First-principles data

Q: What does PET-OMat-S (machine-learned potential) give for FeCoNi (I4mm)?
A: The unit-cell volume (6 atoms) is 66.72 Å³ and the volume per atom is 11.12 Å³.

Task: estimate the PET-MAD-S 1.6 (machine-learned potential) result for the potassium lithium selenide K5LiSe3 (P-62m).
Answer: unit-cell volume 317.5 Å³ and number of formula units Z 1